## CsSnSb (space group P6_3mc)
PBEsol results
unit cell volume (6 atoms): 241.2 Å³
volume per atom: 40.19 Å³